DFT-PBE predicts that TaAu [Pm-3m] has a density of electronic states g(E) within roughly 0.4 eV on either side of the Fermi level of 1.158 states/eV per atom. DFT-PBEsol gives CdO [Fm-3m] (remark: doubtful) a density of electronic states g(E) within roughly 0.4 eV on either side of the Fermi level of 0.048 states/eV per atom. r²SCAN+rVV10 gives trigonal HfPtSe4 [P-3m1] a density of electronic states g(E) within roughly 0.4 eV on either side of the Fermi level of 0.092 states/eV per atom. DFT-PBEsol gives monoclinic HfTa2Mo3C6 [Pm] a density of electronic states g(E) within roughly 0.4 eV on either side of the Fermi level of 0.404 states/eV per atom. vdW-DF gives ThCr2Si2-type ScCo2Si2 a density of electronic states g(E) within roughly 0.4 eV on either side of the Fermi level of 0.635 states/eV per atom. revPBE gives a substitutional Au atom in fcc palladium (on 1 of 27 sublattice sites) (remark: doubtful) a density of electronic states g(E) within roughly 0.4 eV on either side of the Fermi level of 1.516 states/eV per atom. DFT-r2SCAN predicts that monoclinic FeNi3B4 [Pm] has a density of electronic states g(E) within roughly 0.4 eV on either side of the Fermi level of 0.318 states/eV per atom, a DOS spin polarization near EF of -9.03 % and a maximum local spin moment of 1.646 Bohr magnetons. DFT (LDA) gives an I substitutional on Te (next to 3 W) in hexagonal NbWTe4 [P-6m2] (on 1 of 16 sublattice sites) (remark: doubtful: the average over energy may be far from the value at the Fermi level itself, and can even change the other way) a density of electronic states g(E) within roughly 0.4 eV on either side of the Fermi level of 0.476 states/eV per atom. vdW-DF-C09 predicts that a neutral missing Si atom (next to 4 Ir, 2 Pt and 2 Si) in orthorhombic IrPtSi2 [Pmc2_1] (32-atom supercell) has a density of electronic states g(E) within roughly 0.4 eV on either side of the Fermi level of 0.264 states/eV per atom. DFT-r2SCAN gives a neutral native N interstitial in trigonal In2NP [P3m1] (36-atom supercell) a density of electronic states g(E) within roughly 0.4 eV on either side of the Fermi level of 0.204 states/eV per atom. PBE+D3(BJ) gives a P substitutional on Te in CdI2-type rhodium ditelluride (on 1 of 18 sublattice sites) a density of electronic states g(E) within roughly 0.4 eV on either side of the Fermi level of 0.525 states/eV per atom. DFT-PBE gives Ag [Fm-3m] (remark: doubtful) a density of electronic states g(E) within roughly 0.4 eV on either side of the Fermi level of 0.314 states/eV per atom. DFT-PBEsol gives monoclinic Li2CrO3 [Cc] a density of electronic states g(E) within roughly 0.4 eV on either side of the Fermi level of 0.373 states/eV per atom, a DOS spin polarization near EF of 99.71 % and a maximum local spin moment of 1.986 Bohr magnetons. DFT-PBEsol gives hexagonal LuW6Sn6 [P6/mmm] a density of electronic states g(E) within roughly 0.4 eV on either side of the Fermi level of 0.539 states/eV per atom. r²SCAN+rVV10 predicts that tetragonal TiRuIrAl [P4mm] has a density of electronic states g(E) within roughly 0.4 eV on either side of the Fermi level of 0.398 states/eV per atom. DFT-PBE predicts that a Si substitutional on Ge (next to 1 Al, 4 In and 4 Mn) in tetragonal InMn2AlGe2 [P4mm] (doped with 25% silicon) has a density of electronic states g(E) within roughly 0.4 eV on either side of the Fermi level of 0.526 states/eV per atom, a DOS spin polarization near EF of -8.55 %, a net spin magnetic moment per cell of 8.081 Bohr magnetons and a maximum local spin moment of 2.079 Bohr magnetons.